formula & space group & system & functional & remark & result & experiment \\
\hline
Ga2Mn & P4/mmm & - & DFT-LDA & - & lowest optical phonon frequency at Γ (imaginary shown as negative) 137.5 cm^-1 & - \\
Zn5Be3S7Se & P3m1 & - & DFT (r2SCAN) & - & lowest optical phonon frequency at Γ (imaginary shown as negative) 36.81 cm^-1; phonon thermal conductivity perpendicular to the c-axis at room temperature 14.06 W/mK; κph ∥ c at room temperature 9.236 W/mK; lattice thermal conductivity (κxx + κyy + κzz)/3 at room temperature with one isotope per element 13.09 W/mK & - \\
ordered CuIn0.5Al0.5S2 & I-42m & - & PBEsol+U & - & lowest optical phonon frequency at Γ (imaginary shown as negative) 73.10 cm^-1 & - \\
AuLiF4 & I4/mcm & - & DFT-LDA & - & lowest optical phonon frequency at Γ (imaginary shown as negative) 52.47 cm^-1 & - \\
In4P2AsSb & I-42m & - & PET-OMAD-S (machine-learned potential) & - & lowest optical phonon frequency at Γ (imaginary shown as negative) 52.88 cm^-1; mean κ_lat (T = 300 K) 13.80 W/mK; phonon thermal conductivity perpendicular to the c-axis at room temperature 14.54 W/mK; κph ∥ c at room temperature 12.32 W/mK; lattice thermal conductivity (κxx + κyy + κzz)/3 at room temperature with one isotope per element 13.84 W/mK & - \\
Pt2FeMg & P4/mmm & biaxially strained by +0.5% in the (001) plane & hybrid DFT (HSE06) & - & lowest optical phonon frequency at Γ (imaginary shown as negative) 75.69 cm^-1 & - \\
Sr3SSe2 & P-3m1 & - & DFT-LDA & - & lowest optical phonon frequency at Γ (imaginary shown as negative) 84.28 cm^-1 & - \\
Ga6InP7 & R3m & biaxially strained by -2% in the (0001) plane & DFT (PBEsol) & - & lowest optical phonon frequency at Γ (imaginary shown as negative) 39.18 cm^-1 & - \\
Ag2Ga3Al3 & R32 & - & DFT (PBEsol) & - & lowest optical phonon frequency at Γ (imaginary shown as negative) 49.23 cm^-1 & - \\
Ba4Y3BiO10 & P1 & - & DFT (r2SCAN) & - & lowest optical phonon frequency at Γ (imaginary shown as negative) 37.44 cm^-1; orientationally averaged electronic relative permittivity εr,∞ 3.651; polarization-averaged long-wavelength refractive index 1.911 & - \\
AlBiCu2OSe3 & P1 & - & SevenNet-0 (machine-learned potential) & - & lowest optical phonon frequency at Γ (imaginary shown as negative) 45.31 cm^-1 & - \\
YVO4 & I41/amd & -4.5% biaxial strain in the (001) plane, other dimensions held & DFT (PBEsol) & - & lowest optical phonon frequency at Γ (imaginary shown as negative) -110.0 cm^-1; orientationally averaged electronic relative permittivity εr,∞ 4.492; polarization-averaged long-wavelength refractive index 2.119; birefringence (ne − no) 0.201 & unstrained YVO4 (tetragonal, I41/amd): refractive index = 2.1 (single crystal, average index), size of the birefringence = 0.23 (single crystal, at 589 nm) \\
TaAsO5 & P4/nmm & -3.6% strain along the [110] axis, no transverse cell relaxation & DFT (PBEsol) & - & lowest optical phonon frequency at Γ (imaginary shown as negative) -115.3 cm^-1; orientationally averaged electronic relative permittivity εr,∞ 4.379; polarization-averaged long-wavelength refractive index 2.093 & - \\
SrGe5Te6 & C2/m & - & DFT (PBEsol) & - & lowest optical phonon frequency at Γ (imaginary shown as negative) -69.35 cm^-1 & - \\
ZnRb4P2 & R-3m & - & DFT (r2SCAN) & - & lowest optical phonon frequency at Γ (imaginary shown as negative) 38.65 cm^-1 & - \\
TaPb2O4 & I4/mmm & at 2 GPa & DFT (PBEsol) & - & lowest optical phonon frequency at Γ (imaginary shown as negative) 22.08 cm^-1 & - \\
ordered Mg0.4Cd0.6Se0.2Te0.8 & R3m & - & hybrid DFT (HSE06) & - & lowest optical phonon frequency at Γ (imaginary shown as negative) 23.16 cm^-1 & - \\
GaAg2NaCl6 & R3 & at the lattice parameters of NaAg2InCl6 & DFT (r2SCAN) & - & lowest optical phonon frequency at Γ (imaginary shown as negative) 33.01 cm^-1 & - \\
La2MgSr & Fm-3m & - & BLYP & - & lowest optical phonon frequency at Γ (imaginary shown as negative) 81.37 cm^-1 & - \\
Ti3S5Te & P31m & - & r2SCAN+rVV10 & - & lowest optical phonon frequency at Γ (imaginary shown as negative) 100.4 cm^-1 & - \\
ordered Mg0.5Cd0.25Zn0.25Te & P-4m2 & - & DFT (r2SCAN) & - & lowest optical phonon frequency at Γ (imaginary shown as negative) 35.01 cm^-1; orientationally averaged electronic relative permittivity εr,∞ 6.160; polarization-averaged long-wavelength refractive index 2.482 & - \\
InPO4 & Cmmm & +3.6% shear deformation between [010] and [100] & SevenNet-l3i5 (machine-learned potential) & - & lowest optical phonon frequency at Γ (imaginary shown as negative) -110.1 cm^-1 & - \\
GaNaO2 & R-3m & (0001) plane strained biaxially by +3%, remaining dimensions unchanged & PET-OMat-S (machine-learned potential) & - & lowest optical phonon frequency at Γ (imaginary shown as negative) 143.8 cm^-1 & - \\
Sn2Pb3CdS6 & Pm & - & SOGGA & - & lowest optical phonon frequency at Γ (imaginary shown as negative) 29.44 cm^-1 & - \\
FeW3 & Fm-3m & - & hybrid DFT (HSE06) & not the ground state & lowest optical phonon frequency at Γ (imaginary shown as negative) 145.0 cm^-1 & - \\
Ta3FeRh2 & P4/mmm & on the lattice of Hf3FeRh2 & DFT (r2SCAN) & - & lowest optical phonon frequency at Γ (imaginary shown as negative) 36.79 cm^-1 & - \\
BiCu2CsCl6 & R-3 & - & SevenNet-0 (machine-learned potential) & - & lowest optical phonon frequency at Γ (imaginary shown as negative) 28.43 cm^-1 & - \\
Li7Ni & Fm-3m & - & DFT (PBEsol) & - & lowest optical phonon frequency at Γ (imaginary shown as negative) 20.65 cm^-1 & - \\
ordered Sn0.5Ge0.5S0.25Se0.5Te0.25 & Pmm2 & - & DFT (PBEsol) & - & lowest optical phonon frequency at Γ (imaginary shown as negative) -130.1 cm^-1 & - \\
ordered In0.25Ga0.75P0.75Sb0.25 & P3m1 & - & SevenNet-0 (machine-learned potential) & - & lowest optical phonon frequency at Γ (imaginary shown as negative) 37.72 cm^-1 & - \\
Cd4Zn2SeTe5 & P3m1 & biaxially strained by -1.5% in the (0001) plane & Stillinger-Weber (force field) & - & lowest optical phonon frequency at Γ (imaginary shown as negative) 26.56 cm^-1 & - \\
ZnSeF & C2 & (001) plane strained biaxially by +2.4%, remaining dimensions unchanged & MACE-MPA-0+D3(BJ) (machine-learned potential) & - & lowest optical phonon frequency at Γ (imaginary shown as negative) 78.08 cm^-1 & - \\